Computed values

## melt-quenched amorphous Ti–Ta–O (28 at.% Ti, 4.6 at.% Ta and 67.4 at.% O)
r2SCAN+rVV10 results
remark: a learned potential made the glass; this method failed its lab check; its conductivities tend to be low
vibrational thermal conductivity at 600 K in the Allen–Feldman model: 1.31 W m⁻¹ K⁻¹

## amorphous Hf74Al18La8 oxide
r2SCAN+rVV10 results
remark: a learned potential made the glass; this method failed its lab check; its conductivities tend to be low
vibrational thermal conductivity at 100 K in the Allen–Feldman model: 0.392 W m⁻¹ K⁻¹
vibrational thermal conductivity at 150 K in the Allen–Feldman model: 0.547 W m⁻¹ K⁻¹
vibrational thermal conductivity at 200 K in the Allen–Feldman model: 0.667 W m⁻¹ K⁻¹
vibrational thermal conductivity at 250 K in the Allen–Feldman model: 0.756 W m⁻¹ K⁻¹
vibrational thermal conductivity at 400 K in the Allen–Feldman model: 0.902 W m⁻¹ K⁻¹
vibrational thermal conductivity at 500 K in the Allen–Feldman model: 0.948 W m⁻¹ K⁻¹

## melt-quenched amorphous Ti–Mg–O (23.7 at.% Ti, 14.5 at.% Mg and 61.8 at.% O)
r2SCAN+rVV10 results
remark: a learned potential made the glass; this method failed its lab check; its conductivities tend to be low
vibrational thermal conductivity at 600 K in the Allen–Feldman model: 1.54 W m⁻¹ K⁻¹

## melt-quenched amorphous La–Hf–O (31.7 at.% La, 6.9 at.% Hf and 61.4 at.% O)
r2SCAN+rVV10 results
remark: a learned potential made the glass; this method failed its lab check; its conductivities tend to be low
vibrational thermal conductivity at 600 K in the Allen–Feldman model: 0.814 W m⁻¹ K⁻¹